Simulation summary

Formula, Space group, Method, Result
K2Sb2TeS3, P1, r2SCAN with spin–orbit coupling, spin splitting of the valence band 27 meV; coefficient α of the SOC-induced valence-band spin splitting 0.30 eV Å; conduction-electron spin splitting 18 meV; k-linear conduction-band spin-splitting coefficient 0.43 eV Å
triclinic C₂₄H₁₂B₂N₄S₄, P-1, r2SCAN with spin–orbit coupling, spin splitting of the valence band 0.00 meV; coefficient α of the SOC-induced valence-band spin splitting 0.00 eV Å; conduction-electron spin splitting 0.00 meV; k-linear conduction-band spin-splitting coefficient 0.00 eV Å
trigonal Nb₄Sr₅O₁₅, P-3c1, r2SCAN with spin–orbit coupling, spin splitting of the valence band 0.00 meV; coefficient α of the SOC-induced valence-band spin splitting 0.00 eV Å; conduction-electron spin splitting 0.00 meV; k-linear conduction-band spin-splitting coefficient 0.00 eV Å
orthorhombic Ag₂CaGeSe₄, I222, r2SCAN with spin–orbit coupling, spin splitting of the valence band 0.00 meV; coefficient α of the SOC-induced valence-band spin splitting 0.11 eV Å; conduction-electron spin splitting 0.00 meV; k-linear conduction-band spin-splitting coefficient 0.05 eV Å
monoclinic Cd₂PbRb₂Se₄, C2/m, r2SCAN with spin–orbit coupling, spin splitting of the valence band 0.00 meV; coefficient α of the SOC-induced valence-band spin splitting 0.00 eV Å; conduction-electron spin splitting 0.00 meV; k-linear conduction-band spin-splitting coefficient 0.00 eV Å
monoclinic C₁₃H₁₁N₇O₃, P2/c, r2SCAN with spin–orbit coupling, spin splitting of the valence band 0.00 meV; coefficient α of the SOC-induced valence-band spin splitting 0.00 eV Å; conduction-electron spin splitting 0.00 meV; k-linear conduction-band spin-splitting coefficient 0.00 eV Å
monoclinic RhTlK₂Cl₈, P2/m, r2SCAN with spin–orbit coupling, spin splitting of the valence band 0.00 meV; coefficient α of the SOC-induced valence-band spin splitting 0.00 eV Å; conduction-electron spin splitting 0.00 meV; k-linear conduction-band spin-splitting coefficient 0.00 eV Å
triclinic C₁₂H₁₆F₄O₄, P-1, r2SCAN with spin–orbit coupling, spin splitting of the valence band 0.00 meV; coefficient α of the SOC-induced valence-band spin splitting 0.00 eV Å; conduction-electron spin splitting 0.00 meV; k-linear conduction-band spin-splitting coefficient 0.00 eV Å
CaSbO2Br, P21/m, r2SCAN with spin–orbit coupling, spin splitting of the valence band 0.00 meV; coefficient α of the SOC-induced valence-band spin splitting 0.00 eV Å; conduction-electron spin splitting 0.00 meV; k-linear conduction-band spin-splitting coefficient 0.00 eV Å
Sr2ZnSbAs, Cmc21, r2SCAN with spin–orbit coupling, spin splitting of the valence band 14 meV; coefficient α of the SOC-induced valence-band spin splitting 0.69 eV Å; conduction-electron spin splitting 5 meV
MgZn2Br6·6H2O, Immm, r2SCAN with spin–orbit coupling, spin splitting of the valence band 0.00 meV; coefficient α of the SOC-induced valence-band spin splitting 0.00 eV Å; conduction-electron spin splitting 0.00 meV; k-linear conduction-band spin-splitting coefficient 0.00 eV Å
Ge3S2Cl2, C2/m, r2SCAN with spin–orbit coupling, spin splitting of the valence band 0.00 meV; coefficient α of the SOC-induced valence-band spin splitting 0.00 eV Å; conduction-electron spin splitting 0.00 meV; k-linear conduction-band spin-splitting coefficient 0.00 eV Å
cubic AlCuIrNb, F-43m, r2SCAN with spin–orbit coupling, spin splitting of the valence band 0.00 meV; coefficient α of the SOC-induced valence-band spin splitting 0.10 eV Å; conduction-electron spin splitting 0.00 meV
monoclinic Zn₂Ba₂P₃, C2/m, r2SCAN with spin–orbit coupling, spin splitting of the valence band 0.00 meV; coefficient α of the SOC-induced valence-band spin splitting 0.00 eV Å; conduction-electron spin splitting 0.00 meV; k-linear conduction-band spin-splitting coefficient 0.00 eV Å
monoclinic TiCuKSe₃, P2₁/m, r2SCAN with spin–orbit coupling, spin splitting of the valence band 0.00 meV; coefficient α of the SOC-induced valence-band spin splitting 0.00 eV Å; conduction-electron spin splitting 0.00 meV; k-linear conduction-band spin-splitting coefficient 0.00 eV Å
monoclinic TcBa₂KO₆, P2₁/c, r2SCAN with spin–orbit coupling, spin splitting of the valence band 0.00 meV; coefficient α of the SOC-induced valence-band spin splitting 0.00 eV Å; conduction-electron spin splitting 0.00 meV; k-linear conduction-band spin-splitting coefficient 0.00 eV Å
RbKSiS3, C2/m, r2SCAN with spin–orbit coupling, spin splitting of the valence band 0.00 meV; coefficient α of the SOC-induced valence-band spin splitting 0.00 eV Å; conduction-electron spin splitting 0.00 meV; k-linear conduction-band spin-splitting coefficient 0.00 eV Å
Ba2SiSe4, P21/c, r2SCAN with spin–orbit coupling, spin splitting of the valence band 0.00 meV; coefficient α of the SOC-induced valence-band spin splitting 0.00 eV Å; conduction-electron spin splitting 0.00 meV; k-linear conduction-band spin-splitting coefficient 0.00 eV Å
rhombohedral MgIn₂Te₄ (magnesium indium telluride), R-3m, r2SCAN with spin–orbit coupling, spin splitting of the valence band 0.00 meV; coefficient α of the SOC-induced valence-band spin splitting 0.00 eV Å; conduction-electron spin splitting 0.00 meV; k-linear conduction-band spin-splitting coefficient 0.00 eV Å
monoclinic Cr₄Rb₂O₁₃, P2₁/c, r2SCAN with spin–orbit coupling, spin splitting of the valence band 0.00 meV; coefficient α of the SOC-induced valence-band spin splitting 0.00 eV Å; conduction-electron spin splitting 0.00 meV; k-linear conduction-band spin-splitting coefficient 0.00 eV Å
triclinic C₁₆H₁₁BrCl₂O₂, P-1, r2SCAN with spin–orbit coupling, spin splitting of the valence band 0.00 meV; coefficient α of the SOC-induced valence-band spin splitting 0.00 eV Å; conduction-electron spin splitting 0.00 meV; k-linear conduction-band spin-splitting coefficient 0.00 eV Å
monoclinic ScBiBr₆, C2, r2SCAN with spin–orbit coupling, spin splitting of the valence band 82 meV; conduction-electron spin splitting 140 meV
hexagonal YCsO₂, P6₃/mmc, r2SCAN with spin–orbit coupling, spin splitting of the valence band 0.00 meV; coefficient α of the SOC-induced valence-band spin splitting 0.00 eV Å; conduction-electron spin splitting 0.00 meV; k-linear conduction-band spin-splitting coefficient 0.00 eV Å
tetragonal ScMgON, P4/mmm, r2SCAN with spin–orbit coupling, spin splitting of the valence band 0.00 meV; coefficient α of the SOC-induced valence-band spin splitting 0.00 eV Å; conduction-electron spin splitting 0.00 meV; k-linear conduction-band spin-splitting coefficient 0.00 eV Å